Computed values

crystal, space group, case, theory, remark, result
rhombohedral TiBaO₃, -, Niᵢ center, r2SCAN with HSE06 band edges, further charges may be stable, zero-phonon energy for hole capture at a centre of charge +1 2.82 eV; relaxation energy for hole capture in charge state +1 1.29 eV; mean phonon energy ħω for hole capture at q = +1 60 meV; lower bound on the electron–phonon coupling strength (Huang–Rhys S) for hole capture at defect charge +1 21.6; classical NMP hole-capture barrier (initial charge state +1) 0.45 eV; photoluminescence peak energy for radiative recombination of a valence-band hole with the defect in charge state +1 1.53 eV
LaY2InN, P4/mmm, -, r2SCAN, -, ε2^inter(0.5 eV) 0.06; ε2^inter(0.75 eV) 2.9; ε2^inter(1 eV) 12; ε2^inter(1.25 eV) 19; ε2^inter(1.5 eV) 32; ε2^inter(2 eV) 16
Zn₂Cd₃TeSe₄, "Imm2, no. 44", -, r2SCAN and r2SCAN+rVV10, -, high-frequency dielectric constant ε∞ 6.86; ε_ion 3.35; refractive index 2.62; linear birefringence 0.049; normal-incidence reflectance below the band gap 0.200; electronic polarizability 42.4 Å³ per formula unit
AlSiSe, "R3̄m, no. 166", -, r2SCAN+SOC, -, undoped electrical conductivity over relaxation time at 900 K 0.0018 ×10¹⁸ per Ω m s